Calculated properties

ScTaO$_4$ (space group P$\bar{4}$m2, no. 115)
functional: LAK
unit-cell volume (Z = 1): 65.08 Å³